First-principles data

Sr7Y6SF30 (R-3)
functional: r2SCAN
electron mass (in the ab plane): 19 m_e

tetragonal Fe2Sr2OSe2F2 (I4/mmm), T = 600 K
functional: r2SCAN
cubic forces at classical thermal displacements percent of harmonic: 30
four phonon percent of heat carrying phonons scattering: 24
tunnelling percent of conductivity: 14

tetragonal BiLaOSe2 (P4/nmm)
functional: HSE06 + SOC
undoped Seebeck coefficient (a, 300 K): -225 μV/K
undoped Seebeck coefficient (a, 600 K): -121 μV/K
undoped Seebeck coefficient (a, 900 K): -87 μV/K

cubic HgAuMgSc (F-43m)
functional: r2SCAN
states at Fermi level with spin-orbit coupling: 0.52 per eV per atom

cubic AlPdBa (P2_13)
functional: r2SCAN
remark: metallic, and in good metals electrons carry most of the heat
bulk over shear modulus: 4.42
longitudinal sound speed: 3.40 km/s
transverse sound speed: 1.42 km/s
mean sound speed: 1.60 km/s
Debye temperature: 158 K
minimum lattice thermal conductivity: 0.38 W/(m K)

monoclinic Th2FeS5 (C2/c)
functional: r2SCAN
mean Bader charge (Fe): 1.11 e
mean Bader charge (Th): 2.40 e
mean Bader charge (S): -1.18 e

orthorhombic Al10Rh2Ca (Cmcm)
functional: r2SCAN
mean Bader charge (Ca): 1.31 e
mean Bader charge (Rh): -4.59 e
mean Bader charge (Al): 0.79 e

downeyite (SeO2), O 1s core level
functional: HSE06
binding energy from the valence band top: 527.75 eV

BaSnO3/LaLuxY1−xO3 (x = 0.75) heterostructure on LaLu0.75Y0.25O3(001)
functional: a dielectric-dependent hybrid + SOC
hole barrier from the first layer into the second: -0.662 eV
calculated first layer's gap: 2.676 eV
calculated second layer's gap: 6.604 eV

cubic Al (111) surface (Im-3m), Al termination above Al
functional: r2SCAN
tensile surface stress averaged over directions: 0.2 N/m

triclinic C12H12N4O4Zn (P-1)
functional: r2SCAN + SOC
valence spin splitting: 0.00 meV
valence spin splitting coefficient α: 0.00 eV Å
conduction spin splitting: 0.00 meV
conduction spin splitting coefficient α: 0.00 eV Å

SrRhSn4 (I4/mcm)
functional: r2SCAN+rVV10
calculated band gap: 0.00 eV